Simulation summary

Ni3CoTe8 (C2/m, monoclinic), (20-1) slab by the study of adsorption in HSE06 (starting from r2SCAN's structures) → adsorption energy of Cl by HSE06 0.31 eV